First-principles data

According to DFT-PBEsol, ordered Hf<sub>0.75</sub>Ti<sub>0.25</sub>O<sub>2</sub> (C222, No. 21) has a unit cell volume of 315.8 Å³, a number of atoms in the cell of 24 and a volume per atom of 13.16 Å³. According to LC-ωPBE, Li<sub>2</sub>GeSSe<sub>2</sub> (Imm2, No. 44) has a unit cell volume (12 atoms) of 258.5 Å³. According to DFT (LDA), monteponite (CdO) has a unit cell volume of 100.5 Å³ and a number of atoms in the cell of 8. At the DFT-PBEsol level, K<sub>2</sub>Se<sub>2</sub>P<sub>2</sub>TeS (P1, No. 1) shows a unit cell volume of 257.3 Å³, a number of formula units Z of 1 and a volume per atom of 32.16 Å³. At the DFT-r2SCAN level, Ti<sub>5</sub>Si<sub>3</sub>N (P6<sub>3</sub>/mcm, No. 193) shows a unit cell volume (Z = 2) of 244.4 Å³. According to DFT-PBEsol, ScLi<sub>4</sub>Sn (F-43m, No. 216) has a unit cell volume of 420.2 Å³ and a number of formula units Z of 4. According to WC, L12 Pd3Pt (Pm-3m) has a unit cell volume of 58.89 Å³, a number of formula units Z of 1 and a volume per atom of 14.72 Å³. At the vdW-DF3-opt2 level, Co2NiAl5 (I4mm) shows a unit cell volume (Z = 2) of 200.8 Å³.